First-principles data

## LiCa2InGe2 (lithium calcium indium germanide) (space group #62), (1 0 1) surface, top layer Li, then LiGe
r2SCAN meta-GGA results
outer atoms move out from slab middle (Li): -0.08 Å

## La6PS5(0 1 0) surface (space group #12), top layer La2S2, then La2PS
r2SCAN+rVV10 results
outer atoms move out from slab middle (La): -0.17 Å
outer atoms move out from slab middle (S): 0.00 Å

## ScRe2 (space group P63/mmc), (10-11) surface, ending in half a plane of Re over ScRe
r2SCAN meta-GGA results
outer atoms move out from slab middle (Re): -0.18 Å

## Sr2ZnAsN(1 0 -1) surface (space group #11), top layer As, then Sr
r2SCAN meta-GGA results
outer atoms move out from slab middle (As): -0.30 Å

## Mg2(BO3)F(1 1 1) surface (space group #62), top layer half a plane of Mg2B2O6, then F
r2SCAN meta-GGA results
outer atoms move out from slab middle (B): -0.06 Å
outer atoms move out from slab middle (Mg): -0.56 Å

## YRuO4 (yttrium ruthenium oxide) (space group #14), (1 0 -1) surface, top layer Y, then RuO
r2SCAN meta-GGA results
outer atoms move out from slab middle (Y): -0.45 Å

## Ni-Pd-Zn compound NiPd2Zn3 (space group #123), (1 0 0) surface, top layer half a plane of Zn, then NiPd2
r2SCAN meta-GGA results
outer atoms move out from slab middle (Zn): -0.14 Å

## ScAlTeO6 (space group P-31c), (0001) surface, ending in half a plane of Sc over 3 O
r2SCAN meta-GGA results
outer atoms move out from slab middle (Sc): -1.42 Å

## Cu(O2)F3 (space group P2/m), (10-2) surface, ending in half a plane of Cu over OF
r2SCAN+rVV10 results
outer atoms move out from slab middle (Cu): -0.83 Å

## HoCd2 (space group P6/mmm), (0001) surface, ending in half a plane of Ho over 2 Cd
r2SCAN meta-GGA results
outer atoms move out from slab middle (Ho): -0.35 Å

## Ba2InAlSe5 (barium indium aluminum selenide) (space group #36), (0 1 0) surface, top layer Se, then Se and Al
r2SCAN+rVV10 results
outer atoms move out from slab middle (Se): 0.00 Å

## D022 hafnium trialuminide(1 1 2) surface, top layer HfAl3, then HfAl3
r2SCAN meta-GGA results
outer atoms move out from slab middle (Hf): -0.07 Å

## zinc selenite(0 1 0) surface (space group #61), top layer O, then ZnO
r2SCAN meta-GGA results
outer atoms move out from slab middle (O): 0.07 Å

## scheelite SrWO4 (space group I41/a), (101) surface, ending in Sr over O
r2SCAN meta-GGA results
outer atoms move out from slab middle (Sr): -0.27 Å

## Bi2AsS2(2 0 -1) surface (space group #12), top layer Bi, then S
r2SCAN+rVV10 results
outer atoms move out from slab middle (Bi): -0.14 Å

## Sc6Mg3O (scandium magnesium oxide) (space group #166), (01-12) surface, top layer 2 Mg, then Sc
r2SCAN meta-GGA results
outer atoms move out from slab middle (Mg): -0.21 Å

## rubidium indium diphosphate(1 1 0) surface (space group #14), top layer O, then half a plane of Rb2O2 and Rb
r2SCAN meta-GGA results
outer atoms move out from slab middle (O): 0.03 Å

## double perovskite Sr2SmSbO6(1 0 -1) surface, top layer O, then O and O
r2SCAN meta-GGA results
outer atoms move out from slab middle (O): -0.37 Å

## tricalcium disilicate(0 0 1) surface (space group #14), top layer O, then Ca and SiO2
r2SCAN meta-GGA results
outer atoms move out from slab middle (O): -0.50 Å

## AgRuO4 (silver ruthenium oxide) (space group #88), (1 0 3) surface, top layer AgO, then O
r2SCAN meta-GGA results
outer atoms move out from slab middle (O): 0.03 Å
outer atoms move out from slab middle (Ag): -0.35 Å

## gillespite-type CaCrSi4O10(0 0 1) surface, top layer half a plane of Ca, then CrO4
r2SCAN+U results
outer atoms move out from slab middle (Ca): -0.71 Å

## Al4TiO8 (aluminum titanium oxide) (space group #12), (2 0 -1) surface, top layer O, then Al
r2SCAN meta-GGA results
outer atoms move out from slab middle (O): 0.01 Å

## AgAl(SO4)2(0 0 1) surface (space group #12), top layer half a plane of Ag, then O
r2SCAN meta-GGA results
outer atoms move out from slab middle (Ag): -0.25 Å

## Y2FeC4 (space group Ibam), (010) surface, ending in Y over C
r2SCAN meta-GGA results
outer atoms move out from slab middle (Y): -0.12 Å

## A15 Zr3Au(2 1 1) surface, top layer Zr, then ZrAu
r2SCAN meta-GGA results
outer atoms move out from slab middle (Zr): -0.24 Å

## BiInS3 (bismuth indium sulfide) (space group #62), (0 0 1) surface, top layer S, then Bi
r2SCAN+rVV10 results
outer atoms move out from slab middle (S): 0.03 Å

## Cu2InAlTe4 (copper indium aluminum telluride) (space group #121), (0 0 1) surface, top layer half a plane of Cu, then 2 Te
r2SCAN+rVV10 results
outer atoms move out from slab middle (Cu): -1.34 Å

## SrW2O6 (strontium tungsten oxide) (space group #12), (0 0 1) surface, top layer half a plane of Sr, then 3 O
r2SCAN+U results
outer atoms move out from slab middle (Sr): -0.47 Å

## sodium tetrahydroxyzincate(1 0 -1) surface (space group #14), top layer NaO, then H
r2SCAN meta-GGA results
outer atoms move out from slab middle (Na): 0.09 Å
outer atoms move out from slab middle (O): -0.07 Å

## La6SbP2Se3(1 1 -2) surface (space group #12), top layer La6SbP2Se3, then La6SbP2Se3
r2SCAN+rVV10 results
outer atoms move out from slab middle (P): -0.08 Å
outer atoms move out from slab middle (Sb): 0.34 Å

## Nb-Pt compound NbPt2 (space group #71), (0 1 1) surface, top layer Pt, then Nb
r2SCAN meta-GGA results
outer atoms move out from slab middle (Pt): -0.05 Å

## Sc6In2O (scandium indium oxide) (space group #225), (1 1 1) surface, top layer half a plane of O, then Sc3In
r2SCAN meta-GGA results
outer atoms move out from slab middle (O): -0.43 Å